[PBEsol+DMFT] Ag5CoAl4 [P4/mmm], lattice fixed to that of Ir5CoAl4: γ_el = 17.60 mJ/(mol K²)
[PBEsol+DMFT] Sc2TiAs3 [I4/mmm]: γ_el = 7.152 mJ/(mol K²)
[PBEsol+DMFT] HfCrC [P3m1]: γ_el = 13.218 mJ/(mol K²)
[PBEsol+DMFT] MgTaRu2 [P4/mmm]: γ_el = 5.000 mJ/(mol K²)
[PBEsol+DMFT] BaVF6(11-20) surface [R-3m], t_film = 7.4 Å: γ_el = 165.68 mJ/(mol K²)
[PBEsol+DMFT] TaV2Si6 [C222], at 7.5 GPa: γ_el = 14.085 mJ/(mol K²)
[PBEsol+DMFT] gamma′-TiCo3: γ_el = 24.696 mJ/(mol K²)
[PBEsol+DMFT] Sc4Pd2AgIn [R-3m]: γ_el = 12.424 mJ/(mol K²)
[PBEsol+DMFT] Hf3V2S10 [C2/m], free-standing 2D crystal, 2L: γ_el = 57.05 mJ/(mol K²)
[PBEsol+DMFT] Ba2SrRuO6 [I4/m], -1.5% isotropic strain within the (001) plane (remark: not the ground state): γ_el = 73.59 mJ/(mol K²)
[PBEsol+DMFT] RuGeO4 [Cmmm], lattice fixed to that of RuWO4: γ_el = 67.44 mJ/(mol K²)
[PBEsol+DMFT] Pd2Ag3 [R-3m]: γ_el = 3.095 mJ/(mol K²)